Simulation summary

formula  space group  theory  maximum ρλ over the transport axes [×10⁻¹⁶ Ω m²]
Zn2RhSc6  Immm, No. 71  r2SCAN  44.6